[r2SCAN+rVV10 shifted to the HSE06 gap] Ba2CuBr6 [P21/c]: calculated onset above band gap = 0.20 eV, onset of direct absorption at 10 per μm = 2.33 eV, direct absorption at 589 nm = 0.00 per μm, efficiency of an ideal solar cell 0.5 μm thick by direct absorption = 13.2 %
[r2SCAN+rVV10 shifted to the HSE06 gap] monoclinic CsCdRuBr6 [C2, no. 5]: calculated onset above band gap = 0.03 eV, direct absorption at 589 nm = 7.7 per μm, efficiency of an ideal solar cell 0.5 μm thick by direct absorption = 12.2 %
[r2SCAN+rVV10 shifted to the HSE06 gap] 1T-Sc2CCl2: calculated onset above band gap = 0.38 eV, onset of direct absorption at 10 per μm = 2.05 eV, efficiency of an ideal solar cell 0.5 μm thick by direct absorption = 17.5 %
[r2SCAN shifted to the HSE06 gap] PaOS [P4/nmm]: calculated onset above band gap = 0.05 eV, onset of direct absorption at 10 per μm = 1.01 eV, direct absorption at 589 nm = 19 per μm, efficiency of an ideal solar cell 0.5 μm thick by direct absorption = 29.5 %
[r2SCAN+rVV10 shifted to the HSE06 gap] Rb2KVS4 [Pmmn]: calculated onset above band gap = 0.24 eV, onset of direct absorption at 10 per μm = 2.62 eV, direct absorption at 589 nm = 0.00 per μm, efficiency of an ideal solar cell 0.5 μm thick by direct absorption = 11.0 %
[r2SCAN+rVV10 shifted to the HSE06 gap] triclinic C9H6Cl4N4O2 [P-1, no. 2]: calculated onset above band gap = 0.09 eV, onset of direct absorption at 10 per μm = 2.00 eV, direct absorption at 589 nm = 16 per μm, efficiency of an ideal solar cell 0.5 μm thick by direct absorption = 10.6 %
[r2SCAN+rVV10 shifted to the HSE06 gap] monoclinic K3Sm2HoTe6 [C2/m, no. 12] (remark: 4f levels left out): calculated onset above band gap = 0.90 eV, onset of direct absorption at 10 per μm = 2.88 eV, direct absorption at 589 nm = 0.00 per μm, efficiency of an ideal solar cell 0.5 μm thick by direct absorption = 4.7 %
[r2SCAN+rVV10 shifted to the HSE06 gap] monoclinic (NH4)2C6O8N6 [C2/m, no. 12]: calculated onset above band gap = 0.33 eV, onset of direct absorption at 10 per μm = 2.05 eV, efficiency of an ideal solar cell 0.5 μm thick by direct absorption = 18.7 %